PET-OMAD-S (machine-learned potential) predicts that orthorhombic Sn4SSeTe2 (space group Cmmm, No. 65) has a cell volume of 452.3 Å³ and a number of formula units Z of 2.
r2SCAN predicts that tetragonal Cd2ZnTi5 (space group I4/mmm, No. 139) has a cell volume (Z = 2) of 276.0 Å³.
PET-MAD-S 1.6 (machine-learned potential) gives orthorhombic Ag2MgSiSe4 (space group Pmn2_1, No. 31) a cell volume of 400.5 Å³ and a number of formula units Z of 2.
r2SCAN predicts that Zr5Sn4 (space group P63/mcm) has a cell volume of 401.9 Å³ and a number of atoms in the cell of 18.
r2SCAN gives monoclinic SnAu8Ag2 (space group C2/m, No. 12) a cell volume of 395.3 Å³ and a number of atoms in the cell of 22.
PET-MAD-S 1.6 (machine-learned potential) gives AuAlSe2 (space group I-42d) a cell volume (Z = 4) of 385.6 Å³ and a volume per atom of 24.10 Å³.
MACE-MPA-0 (machine-learned potential) gives rhombohedral SnAu2Sc (space group R-3m, No. 166) a cell volume (hexagonal axes, 12 atoms) of 243.9 Å³.
r2SCAN predicts that triclinic Cd8O2Se5S (space group P1, No. 1) has a cell volume (Z = 1) of 396.6 Å³.